Simulation summary

LaScSe2 in R-3m; DFT-r2SCAN; electrons per atom (filled shells, La 5d): 2.2; electrons per atom (filled shells, La 4f): 0.2; band centre from the Fermi level (filled shells, La 4f): -2.26 eV; electrons per atom (filled shells, Sc 3d): 1.9; band centre from the Fermi level (filled shells, Sc 3d): -3.23 eV; electrons per atom (filled shells, Se 4p): 4.6
Sc3CoBi in P21/m; DFT-r2SCAN; electrons per atom (filled shells, Sc 3d): 1.9; band centre from the Fermi level (filled shells, Sc 3d): -1.61 eV; electrons per atom (filled shells, Co 3d): 8.0; band centre from the Fermi level (filled shells, Co 3d): -1.73 eV; electrons per atom (filled shells, Bi 6s): 1.7; band centre from the Fermi level (filled shells, Bi 6s): -11.40 eV
Fe3K4F12 in C2/m, no. 12; r2SCAN+U; electrons per atom (filled shells, K 3p): 6.0; band centre from the valence band top (filled shells, K 3p): -12.48 eV; electrons per atom (filled shells, Fe 3d): 5.7; band centre from the valence band top (filled shells, Fe 3d): -5.92 eV; electrons per atom (filled shells, F 2p): 5.7; band centre from the valence band top (filled shells, F 2p): -4.55 eV
Ir5RhTa6 in Immm, no. 71; DFT-r2SCAN; electrons per atom (filled shells, Ta 5d): 3.9; band centre from the Fermi level (filled shells, Ta 5d): -2.90 eV; electrons per atom (filled shells, Rh 4d): 8.2; band centre from the Fermi level (filled shells, Rh 4d): -3.09 eV; electrons per atom (filled shells, Ir 5d): 7.9; band centre from the Fermi level (filled shells, Ir 5d): -3.44 eV
NaAcC2N4 in I422, no. 97; DFT-r2SCAN; electrons per atom (filled shells, Ac 6d): 1.2; band centre from the valence band top (filled shells, Ac 6d): -3.48 eV; electrons per atom (filled shells, Ac 5f): 0.4; band centre from the valence band top (filled shells, Ac 5f): -2.93 eV; electrons per atom (filled shells, C 2p): 1.9; band centre from the valence band top (filled shells, C 2p): -4.62 eV
Ac2LaCs3S6 in C2/m, no. 12; r2SCAN+rVV10; electrons per atom (filled shells, Ac 5f): 0.5; band centre from the valence band top (filled shells, Ac 5f): -1.84 eV; electrons per atom (filled shells, S 3p): 4.9; band centre from the valence band top (filled shells, S 3p): -0.80 eV
NaCuMgS2 in P2/c; DFT-r2SCAN; electrons per atom (filled shells, Cu 3d): 9.7; band centre from the valence band top (filled shells, Cu 3d): -1.50 eV; electrons per atom (filled shells, S 3p): 5.2; band centre from the valence band top (filled shells, S 3p): -2.33 eV
Zn2MnSr2As2O2 in I4/mmm, no. 139; DFT-r2SCAN; electrons per atom (filled shells, Mn 3d): 5.2; band centre from the Fermi level (filled shells, Mn 3d): -4.13 eV; electrons per atom (filled shells, Zn 3d): 10; band centre from the Fermi level (filled shells, Zn 3d): -8.87 eV; electrons per atom (filled shells, As 4s): 1.8; band centre from the Fermi level (filled shells, As 4s): -12.34 eV
Ga4Al2Bi in C2/m; DFT-r2SCAN; electrons per atom (filled shells, Ga 4s): 1.2; band centre from the Fermi level (filled shells, Ga 4s): -5.65 eV; electrons per atom (filled shells, Ga 4p): 1.9; band centre from the Fermi level (filled shells, Ga 4p): -3.97 eV; electrons per atom (filled shells, Al 3p): 1.9; band centre from the Fermi level (filled shells, Al 3p): -4.48 eV
Ba2GaSn2 in Amm2; DFT-r2SCAN; electrons per atom (filled shells, Sn 5s): 1.6; band centre from the Fermi level (filled shells, Sn 5s): -6.78 eV; electrons per atom (filled shells, Sn 5p): 3.3; band centre from the Fermi level (filled shells, Sn 5p): -1.59 eV
RhV2Nb3 in Cmmm, no. 65; DFT-r2SCAN; electrons per atom (filled shells, Nb 4d): 4.3; band centre from the Fermi level (filled shells, Nb 4d): -2.20 eV; electrons per atom (filled shells, V 3d): 3.9; band centre from the Fermi level (filled shells, V 3d): -1.36 eV; electrons per atom (filled shells, Rh 4d): 8.2; band centre from the Fermi level (filled shells, Rh 4d): -3.58 eV
CsRb2UF6 in R3; r2SCAN+U; electrons per atom (filled shells, U 5f): 3.2; band centre from the valence band top (filled shells, U 5f): -0.09 eV; electrons per atom (filled shells, F 2p): 5.6; band centre from the valence band top (filled shells, F 2p): -6.37 eV
MgCdTe2 in P-4m2; r2SCAN+rVV10; electrons per atom (filled shells, Cd 4d): 10; band centre from the valence band top (filled shells, Cd 4d): -7.98 eV; electrons per atom (filled shells, Te 5s): 1.9; band centre from the valence band top (filled shells, Te 5s): -10.40 eV; electrons per atom (filled shells, Te 5p): 5.2; band centre from the valence band top (filled shells, Te 5p): -1.68 eV
Au3Hf2 in P4/nmm, no. 129; DFT-r2SCAN; electrons per atom (filled shells, Hf 5d): 3.1; band centre from the Fermi level (filled shells, Hf 5d): -2.75 eV; electrons per atom (filled shells, Au 5d): 9.5; band centre from the Fermi level (filled shells, Au 5d): -5.52 eV
BiZn2Zr5 in I4/mcm, no. 140; DFT-r2SCAN; electrons per atom (filled shells, Bi 6p): 3.7; band centre from the Fermi level (filled shells, Bi 6p): -3.62 eV
C8H12BrNO3 in P1; r2SCAN+rVV10; electrons per atom (filled shells, N 2p): 2.5; band centre from the valence band top (filled shells, N 2p): -6.65 eV; electrons per atom (filled shells, Br 4p): 5.1; band centre from the valence band top (filled shells, Br 4p): -2.08 eV
Rh3La2GeSi4 in P-4m2, no. 115; DFT-r2SCAN; electrons per atom (filled shells, La 5d): 2.2; band centre from the Fermi level (filled shells, La 5d): -2.75 eV; electrons per atom (filled shells, La 4f): 0.2; band centre from the Fermi level (filled shells, La 4f): -1.93 eV; electrons per atom (filled shells, Rh 4d): 8.4; band centre from the Fermi level (filled shells, Rh 4d): -2.81 eV
CaThBr6 in Pmma; r2SCAN+rVV10; electrons per atom (filled shells, Th 6d): 2.1; electrons per atom (filled shells, Th 5f): 0.6; band centre from the valence band top (filled shells, Th 5f): -2.04 eV; electrons per atom (filled shells, Br 4p): 5.4; band centre from the valence band top (filled shells, Br 4p): -2.02 eV
AuPt4Ti5 in P4/mmm, no. 123; DFT-r2SCAN; electrons per atom (filled shells, Ti 3d): 2.9; band centre from the Fermi level (filled shells, Ti 3d): -2.08 eV; electrons per atom (filled shells, Pt 5d): 8.9; band centre from the Fermi level (filled shells, Pt 5d): -4.21 eV; electrons per atom (filled shells, Au 5d): 9.6; band centre from the Fermi level (filled shells, Au 5d): -5.30 eV
In2IrHf6 in P-62m, no. 189; DFT-r2SCAN; electrons per atom (filled shells, Hf 5d): 3.0; band centre from the Fermi level (filled shells, Hf 5d): -1.74 eV; electrons per atom (filled shells, Ir 5d): 7.8; band centre from the Fermi level (filled shells, Ir 5d): -3.60 eV; electrons per atom (filled shells, In 5s): 1.1; band centre from the Fermi level (filled shells, In 5s): -6.04 eV
AlLiB2O5 in C2/c, no. 15; DFT-r2SCAN; electrons per atom (filled shells, Al 3p): 0.7; band centre from the valence band top (filled shells, Al 3p): -3.51 eV; electrons per atom (filled shells, B 2p): 1.1; band centre from the valence band top (filled shells, B 2p): -4.03 eV; electrons per atom (filled shells, O 2p): 5.0; band centre from the valence band top (filled shells, O 2p): -2.41 eV
NiLa6As2 in P-62m, no. 189; r2SCAN+rVV10; electrons per atom (filled shells, La 5d): 2.3; band centre from the Fermi level (filled shells, La 5d): -1.64 eV; electrons per atom (filled shells, La 4f): 0.2; band centre from the Fermi level (filled shells, La 4f): -1.34 eV; electrons per atom (filled shells, Ni 3d): 8.8; band centre from the Fermi level (filled shells, Ni 3d): -2.03 eV
nickel(II) hexacyanoplatinate(IV) (NiPt(CN)6) in Fm-3m, no. 225; DFT-r2SCAN; electrons per atom (filled shells, N 2p): 3.6; band centre from the valence band top (filled shells, N 2p): -3.18 eV
Ba2NiPd in R3m; r2SCAN+rVV10; electrons per atom (filled shells, Ba 5p): 6.0; band centre from the Fermi level (filled shells, Ba 5p): -14.07 eV; electrons per atom (filled shells, Ni 3d): 9.1; band centre from the Fermi level (filled shells, Ni 3d): -1.32 eV; electrons per atom (filled shells, Pd 4d): 9.5; band centre from the Fermi level (filled shells, Pd 4d): -3.23 eV
In2BiTeO8 in Cmmm, no. 65; DFT-r2SCAN; electrons per atom (filled shells, O 2p): 4.9; band centre from the Fermi level (filled shells, O 2p): -3.51 eV
BiInSeS2 in P21/m; r2SCAN+rVV10; electrons per atom (filled shells, Se 4p): 4.6; band centre from the valence band top (filled shells, Se 4p): -1.41 eV; electrons per atom (filled shells, S 3p): 4.6; band centre from the valence band top (filled shells, S 3p): -2.43 eV
Al2AgNi3Zr2 in P3m1, no. 156; DFT-r2SCAN; electrons per atom (filled shells, Al 3p): 2.6; band centre from the Fermi level (filled shells, Al 3p): -2.91 eV
W2La2N5 in P4/mmm, no. 123; DFT-r2SCAN; electrons per atom (filled shells, N 2p): 4.0; band centre from the Fermi level (filled shells, N 2p): -4.30 eV
AgCrTi in P4/nmm, no. 129; DFT-r2SCAN; electrons per atom (filled shells, Ti 3d): 2.9; band centre from the Fermi level (filled shells, Ti 3d): -1.59 eV; electrons per atom (filled shells, Cr 3d): 5.1; band centre from the Fermi level (filled shells, Cr 3d): -2.16 eV; electrons per atom (filled shells, Ag 4d): 9.8; band centre from the Fermi level (filled shells, Ag 4d): -5.18 eV
Fr2S2O7 in P-1, no. 2; DFT-r2SCAN; electrons per atom (filled shells, S 3p): 1.3; band centre from the valence band top (filled shells, S 3p): -6.04 eV; electrons per atom (filled shells, O 2p): 4.9; band centre from the valence band top (filled shells, O 2p): -2.67 eV
Y5CuGa4 in P4/mmm; DFT-r2SCAN; electrons per atom (filled shells, Y 4d): 2.1; band centre from the Fermi level (filled shells, Y 4d): -2.19 eV; electrons per atom (filled shells, Cu 3d): 9.7; band centre from the Fermi level (filled shells, Cu 3d): -3.08 eV; electrons per atom (filled shells, Ga 4s): 1.2; band centre from the Fermi level (filled shells, Ga 4s): -6.50 eV
RuAg3F8 in C222, no. 21; DFT-r2SCAN; electrons per atom (filled shells, Ag 4d): 9.8; band centre from the Fermi level (filled shells, Ag 4d): -1.75 eV; electrons per atom (filled shells, Ru 4d): 5.4; band centre from the Fermi level (filled shells, Ru 4d): -5.12 eV; electrons per atom (filled shells, F 2p): 5.6; band centre from the Fermi level (filled shells, F 2p): -4.85 eV